According to r²SCAN+rVV10, Li2ZnGeO4 in Pc has a ΔH_f of -2.08 eV/atom.
According to r²SCAN, Y11Cu4In9 in Cmmm has a ΔH_f of -0.55 eV/atom.
According to LAK, NaK2TlBr4 in Cmmm has a ΔH_f of -1.84 eV/atom.
At the HSE level, MgHfTeO6 in P312 shows a ΔH_f of -2.28 eV/atom.
At the GGA-PBEsol level, BaRh3Ga2 in P6/mmm shows a ΔH_f of -0.61 eV/atom.
According to r²SCAN, ScInTe2 in P-6m2 (periodic 4/4 multilayer) has a ΔH_f of -0.90 eV/atom.
At the r²SCAN level, SmBi2O4Cl in P4/mmm shows a ΔH_f of -2.20 eV/atom.
At the r²SCAN level, Ni3MnSe4 in P-43m shows a ΔH_f of -0.39 eV/atom.
At the vdW-DF3-opt1 level, GaTaSe4 in P2/c shows a ΔH_f of -0.51 eV/atom.
According to r²SCAN, Mn3NiIr12 in P4/mmm has a ΔH_f of -0.15 eV/atom.
At the MACE-MPA-0 (machine-learned potential) level, La2Pt3Hg3 in Amm2 shows a ΔH_f of -0.63 eV/atom.
According to r²SCAN, RuRh5Pd2 in I4/mmm has a ΔH_f of 0.04 eV/atom.
According to r²SCAN, CsPt2CuSi in I4mm has a ΔH_f of -0.22 eV/atom.
According to r²SCAN, Na2GeIrO6 in P21/c has a ΔH_f of -1.37 eV/atom.
At the r²SCAN level, Ti4RuPd in P4/mmm shows a ΔH_f of -0.51 eV/atom.
At the r²SCAN level, AgCdAlTe3 in Cm shows a ΔH_f of -0.46 eV/atom.